At the r2SCAN level, intermetallic Rh2Sn [Pnma] (remark: the magnetic order is undecided) shows a total magnetic moment per formula unit of 0.32 μB.
According to r2SCAN, Zr3Nb2Si3C [Ama2] has a total magnetic moment per formula unit of 0.00 μB.
According to r2SCAN, KScHf3CN4 [R3m] has a total magnetic moment per formula unit of 0.00 μB.
At the r2SCAN level, the strontium indium nickel oxide Sr2InNiO5 [Ima2] (remark: another spin order may be lower) shows a total magnetic moment per formula unit of 1.18 μB.
According to HSEsol, the manganese chromium fluoride MnCrF5 [C2/c] has a total magnetic moment per formula unit of 8.00 μB.
At the PBEsol level, TiTcAl2 [P4/mmm] shows a total magnetic moment per formula unit of 0.00 μB.
At the r2SCAN+rVV10 level, the rubidium copper tantalum sulfide Rb2CuTaS4 [Fddd] shows a total magnetic moment per formula unit of 0.00 μB.
At the PBEsol+U level, C2CrFeNa6O14Si2 [Pm] (remark: not the ground state) shows a total magnetic moment per formula unit of 8.00 μB.
At the r2SCAN level, Ga14N16RuSi [Cm] shows a total magnetic moment per formula unit of 2.00 μB.
According to r2SCAN+rVV10, matlockite-type lead fluoroiodide has a total magnetic moment per formula unit of 0.00 μB.
According to r2SCAN, V2Co2B6H [Amm2] has a total magnetic moment per formula unit of 0.00 μB.
According to PBE, gamma′-Co3W has a total magnetic moment per formula unit of 0.68 μB.
At the r2SCAN+rVV10 level, CuScS2 [P3m1] shows a total magnetic moment per formula unit of 0.00 μB.
According to r2SCAN+U, the sodium chromium chloride Na6CrCl8 [I4/mmm] has a total magnetic moment per formula unit of 4.00 μB.
According to r2SCAN+rVV10, the calcium aluminum arsenide Ca5Al2As6 [Pbam] has a total magnetic moment per formula unit of 0.00 μB.
At the r2SCAN+U level, CuCdO2 [I41/amd] shows a total magnetic moment per formula unit of 0.00 μB.
According to HSE06+D3(BJ), NpO2F2 (neptunyl(VI) fluoride) [R-3m] (remark: other calculations of this phase find no net moment) has a total magnetic moment per formula unit of 1.0 μB.
At the HSE06+D3(BJ) level, C4H12I2CuN20 [P4nc] (remark: another spin order may be lower) shows a total magnetic moment per formula unit of 1.00 μB.
At the r2SCAN level, NaSbTeO6 [Pnn2] shows a total magnetic moment per formula unit of 0.00 μB.
At the r2SCAN level, intermetallic WCo2Ir [Cmcm] shows a total magnetic moment per formula unit of 0.00 μB.
At the r2SCAN+U level, the thallium nickel manganese oxide Tl2NiMnO6 [R3] (remark: the magnetic order is undecided) shows a total magnetic moment per formula unit of 1.0 μB.
At the r2SCAN level, the zirconium nitride Zr5N4 [P-3m1] shows a total magnetic moment per formula unit of 0.00 μB.
At the r2SCAN level, MoFe5 [P-62m] (remark: doubtful; another spin order may be lower) shows a total magnetic moment per formula unit of 9.7 μB.
At the BEEF-vdW level, intermetallic Ni2HfGa [Fm-3m] shows a total magnetic moment per formula unit of 0.00 μB.
At the r2SCAN+rVV10 level, Ba2ClIO [C2/m] shows a total magnetic moment per formula unit of 0.00 μB.
According to r2SCAN, intermetallic Y2FeIn8 [P4/mmm] has a total magnetic moment per formula unit of 0.00 μB.
At the r2SCAN level, the barium aluminum silicide Ba3Al4Si [P63mc] shows a total magnetic moment per formula unit of 0.00 μB.
At the PBE level, Ba(OH)2·H2O [Pmc21] shows a total magnetic moment per formula unit of 0.00 μB.
According to r2SCAN, Ti6Fe7Al16 [Fm-3m] has a total magnetic moment per formula unit of 3.35 μB.
At the optPBE-vdW level, Ba2LaRuO6 [R-3] (remark: other calculations of this phase find no net moment) shows a total magnetic moment per formula unit of 3.0 μB.
According to r2SCAN, intermetallic ScCoGa5 [P4/mmm] has a total magnetic moment per formula unit of 0.00 μB.
At the LDA level, intermetallic BaZn3Ga2 [Cmcm] shows a total magnetic moment per formula unit of 0.00 μB.